| Compound | Method | Remark | Harmonic (Allen-Feldman) thermal conductivity at 100 K [W/(m K)] | Harmonic (Allen-Feldman) thermal conductivity at 150 K [W/(m K)] | Harmonic (Allen-Feldman) thermal conductivity at 200 K [W/(m K)] | Harmonic (Allen-Feldman) thermal conductivity at 250 K [W/(m K)] | Harmonic (Allen-Feldman) thermal conductivity at 400 K [W/(m K)] | Harmonic (Allen-Feldman) thermal conductivity at 500 K [W/(m K)] |
|---|---|---|---|---|---|---|---|---|
| a-Al₀.₅Si₀.₅O₀.₇N₀.₇ | r2SCAN+rVV10 | a learned potential made the glass; this method failed its lab check; its conductivities tend to be low | 0.516 | 0.820 | 1.05 | 1.22 | 1.52 | 1.62 |